Simulation summary

Mg3ZnO4 (magnesium zinc oxide) (space group Cm) by HSE06 → calculated VBM–CBM gap 4.3 eV
BiTaO4 (space group Pnna) by r²SCAN0 → calculated VBM–CBM gap 5.6 eV; vs experiment: BiTaO4 (phase not stated): band gap = 2.6 eV
Pt3Bi4Te2 (platinum bismuth telluride) (space group P31m) by HSE06 → calculated VBM–CBM gap 0.0 eV
Np2O2Cl5 (space group Cmmm) by HSE06 → calculated VBM–CBM gap 0.0 eV
intermetallic PdPtAgGa (space group I4/mmm), (001) biaxial strain, ε = +2% by HSE06 → calculated VBM–CBM gap 0.0 eV
NaTl2F3 (space group Immm) by HSE06 → calculated VBM–CBM gap 2.5 eV
cubic SrF2 (space group Fm-3m), started as fluorite by r²SCANh → calculated VBM–CBM gap 8.6 eV
RaAuTeF (space group P4/nmm) by EV93 → calculated VBM–CBM gap 0.6 eV